DFT results

| Formula | Space group | Case | Functional | Remark | Result |
|---|---|---|---|---|---|
| Mg2CoTa2O8 | C2/c | - | r2SCAN+U | - | shear modulus of elasticity 44 GPa; modulus of elasticity 118 GPa |
| Na3PaU2N6 (sodium protactinium uranium nitride) | C2/m | - | DFT (r2SCAN) | - | magnitude of the spin contribution to the uranium magnetic moment in the presence of SOC 0.84 μ_B |
| Zn (0001) deposited on polar orthorhombic hafnia-structured ZrO2 (110) | - | - | r2SCAN+rVV10 | - | interface spacing 2.28 Å |
| lithium aluminum telluride | I-42d | F(Te) | r2SCAN+rVV10 with HSE06 band edges | - | E_ZPL (hole capture, initial charge 0) 1.63 eV; lattice relaxation energy for hole capture by the 0 charge state 1.03 eV; luminescence band maximum for radiative capture of a hole by the defect with charge 0 0.59 eV; emission bandwidth at 300 K for hole capture by a center of charge 0 0.56 eV |
| Mg-V-Fe compound MgVFe4 | F-43m | - | DFT (r2SCAN) | - | volume-normalised absorption cross-section of a small spherical particle in water over 400–700 nm 13 μm²/μm³; volume-normalised absorption cross-section of a small spherical particle in water over 700–1350 nm 4.3 μm²/μm³ |
| SbTe | P-3m1 | V(Te)×, site 2d at 1/3 2/3 0.06, Te-rich | r2SCAN+rVV10 | - | E_f 1.57 eV |
| Rb4B9Se9 | P-1 | - | DFT (r2SCAN) | - | formation energy per atom -0.69 eV atom⁻¹ |
| Nb3Mo3AlSi (niobium molybdenum aluminum silicide) | R3 | - | DFT (r2SCAN) | - | ⟨ε2^inter⟩ (λ = 800–2500 nm) 60.9; volume-normalized absorption cross-section of a small spherical particle in water, averaged over λ = 700–1350 nm 3.7 μm² per μm³; volume-normalized absorption cross-section of a small spherical particle in water, averaged over λ = 400–700 nm 9.3 μm² per μm³ |
| Co-Ir compound Co5Ir | Cmmm | - | DFT (r2SCAN) | - | smallest cobalt–cobalt separation d_min 2.48 Å; Co–Ir nearest-neighbor distance 2.55 Å |
| ordered Sn1.5SiGe0.5N4 | Cm | at 10 GPa | PET-OMAD-S (machine-learned potential) | - | volume per atom 10.5 Å^3/atom |
| Rb2TeCl4Br2 | I4/mmm | - | CHGNet 0.3.0 (machine-learned potential) | - | volume per atom 34.2 Å^3/atom |
| RbLi2As (rubidium lithium arsenide) | Pmmn | - | r2SCAN+rVV10 | - | formation energy per atom -0.70 eV atom⁻¹ |
| La-Rh-Ga compound La3RhGa | C2/m | - | DFT (r2SCAN) | - | interband contribution to ε2 at 3 eV 14; interband contribution to ε2 at 5 eV 7.8 |
| InSiAs | Imm2 | - | r2SCAN+rVV10 | - | shear modulus of elasticity 37.6 GPa; modulus of elasticity 95.4 GPa; transverse contraction ratio 0.27; crystallographic density Dx 4.80 g/cm³; bulk modulus (K) 68.4 GPa; Ranganathan–Ostoja-Starzewski anisotropy index 0.61 |
| tungsten tetrachloride | C2/m | - | MACE-MPA-0 (a learned potential that was trained on PBE), at its own relaxed structure and not DFT's | in space group Immm | volume per atom 28.8 Å^3/atom |
| Ti-Mn-Ga compound TiMnGa2 | P4/mmm | - | r2SCAN with spin–orbit coupling | - | magnetic anisotropy energy density 0.45 MJ/m³; anisotropy energy E_ani 0.17 meV per magnetic atom; anisotropy field 1.9 T; κ (magnetic hardness) 1.26; theoretical maximum energy product 70 kJ/m³; spin magnetization 0.59 T |
| Lu4MgGe4 | Pnma | (010) surface | DFT (r2SCAN) | - | E_surf 1.17 J/m2 |
| SrMg6Al2 | P4/mmm | +1.5% biaxial strain in the (001) plane | TM | - | direction-averaged in-plane stress σip (positive for tension) 0.588 GPa |
| MnSn3O8 | Cmmm | (110) surface | r2SCAN+rVV10 | - | E_surf 1.61 J/m2 |
| CrPd2Ag | P4/mmm | - | DFT (r2SCAN) | - | Cr–Pd nearest-neighbor distance 2.77 Å; Pd–Ag nearest-neighbor distance 2.77 Å |
| hexagonal ZnO (10-10)/orthorhombic Zn2SnO4 (101) [spinel (111)] | - | - | r2SCAN+rVV10 | - | work per unit area to separate the interface into two free surfaces 1.86 J/m2; minimum distance across the interface d_min 1.86 Å; interfacial dipole shift 0.60 eV |
| Ca4Bi2O (calcium bismuth oxide) | I4/mmm | n-type carriers | HSE06 with spin–orbit coupling | - | maximum S²σ/τ at 300 K 4.9 ×10¹⁰ W/(m K² s); maximum S²σ/τ at 600 K 17 ×10¹⁰ W/(m K² s); maximum S²σ/τ at 900 K 33 ×10¹⁰ W/(m K² s) |
| LaScFe2Ge2C | Cm | - | DFT (r2SCAN) | - | volume per atom 16.9 Å^3/atom |
| CrB-type VB | Cmcm | (131) surface | DFT (PBEsol) | - | vacuum work function 3.88 eV |